CaCo4P2 (No. 136) / r²SCAN / E_above_hull 94 meV/atom / cohesive energy per atom 4.49 eV per atom / D(E_F) 0.73 per eV per atom / γ_bare 12.04 mJ/(mol K²) / density 6.34 g/cm³
Cr2IrB2 (No. 63) / r²SCAN / E_above_hull 2 meV/atom / cohesive energy per atom 5.67 eV per atom / D(E_F) 0.38 per eV per atom / γ_bare 4.50 mJ/(mol K²) / density 10.61 g/cm³ / spin-orbit-corrected formation energy per atom -0.370 eV per atom
Y2IrZn (No. 11) / r²SCAN / E_above_hull 9 meV/atom / cohesive energy per atom 4.90 eV per atom / D(E_F) 0.73 per eV per atom / γ_bare 6.92 mJ/(mol K²) / density 8.12 g/cm³ / spin-orbit-corrected formation energy per atom -0.688 eV per atom
Sc2Co3Ni (No. 166) / r²SCAN / E_above_hull 0.0 meV/atom / cohesive energy per atom 4.82 eV per atom / D(E_F) 0.43 per eV per atom / γ_bare 6.12 mJ/(mol K²) / density 6.59 g/cm³
CoNi2Bi2S2 (No. 12) / r²SCAN / E_above_hull 49 meV/atom / cohesive energy per atom 3.76 eV per atom / D(E_F) 0.29 per eV per atom / γ_bare 4.83 mJ/(mol K²) / density 8.54 g/cm³ / spin-orbit-corrected formation energy per atom -0.233 eV per atom
BaPdGaSn (No. 160) / r²SCAN / E_above_hull 76 meV/atom / cohesive energy per atom 3.73 eV per atom / D(E_F) 0.53 per eV per atom / γ_bare 5.04 mJ/(mol K²) / density 6.67 g/cm³ / spin-orbit-corrected formation energy per atom -0.674 eV per atom
Ti3Nb2Ga (No. 164) / r²SCAN / E_above_hull 84 meV/atom / cohesive energy per atom 5.12 eV per atom / D(E_F) 0.58 per eV per atom / γ_bare 8.22 mJ/(mol K²) / density 6.53 g/cm³
Co5Ni (No. 189) / r²SCAN / E_above_hull 23 meV/atom / cohesive energy per atom 4.71 eV per atom / D(E_F) 0.84 per eV per atom / γ_bare 11.82 mJ/(mol K²) / density 9.23 g/cm³
Hf2ZrN (No. 65) / r²SCAN / E_above_hull 6 meV/atom / cohesive energy per atom 6.84 eV per atom / D(E_F) 0.40 per eV per atom / γ_bare 3.72 mJ/(mol K²) / density 10.87 g/cm³ / spin-orbit-corrected formation energy per atom -1.042 eV per atom
MgPtCuZn (No. 119) / r²SCAN / E_above_hull 55 meV/atom / cohesive energy per atom 3.65 eV per atom / D(E_F) 0.32 per eV per atom / γ_bare 3.00 mJ/(mol K²) / density 10.18 g/cm³ / spin-orbit-corrected formation energy per atom -0.446 eV per atom
BaPt2Zn4 (No. 136) / r²SCAN / E_above_hull 4 meV/atom / cohesive energy per atom 3.35 eV per atom / D(E_F) 0.27 per eV per atom / γ_bare 4.41 mJ/(mol K²) / density 10.12 g/cm³ / spin-orbit-corrected formation energy per atom -0.566 eV per atom
Sr2Ag7In12 (No. 174) / r²SCAN / E_above_hull 38 meV/atom / cohesive energy per atom 2.70 eV per atom / D(E_F) 0.37 per eV per atom / γ_bare 18.3 mJ/(mol K²) / density 7.66 g/cm³
Sc4MgZnAl2 (No. 166) / r²SCAN / E_above_hull 0.0 meV/atom / cohesive energy per atom 3.69 eV per atom / D(E_F) 0.63 per eV per atom / γ_bare 11.84 mJ/(mol K²) / density 3.38 g/cm³
Sr4Pd3Sn (No. 25) / r²SCAN / E_above_hull 78 meV/atom / cohesive energy per atom 3.46 eV per atom / D(E_F) 0.54 per eV per atom / γ_bare 10.08 mJ/(mol K²) / density 5.52 g/cm³ / spin-orbit-corrected formation energy per atom -0.609 eV per atom
HoRuB4 (No. 55) / r²SCAN / E_above_hull 0.0 meV/atom / D(E_F) 0.13 per eV per atom / γ_bare 1.92 mJ/(mol K²) / density 8.54 g/cm³
Ba6P3S (No. 14) / r2SCAN+rVV10 / E_above_hull 108 meV/atom / cohesive energy per atom 4.06 eV per atom / D(E_F) 0.30 per eV per atom / γ_bare 7.1 mJ/(mol K²) / density 4.20 g/cm³